First-principles data

With r2SCAN+D3, we obtain for Mg3Si2O5(OH)4 (#157) a total spin moment per formula unit of 0.00 μB.
With r²SCAN, we obtain for CsInSb4 (#43) a total spin moment per formula unit of 0.00 μB.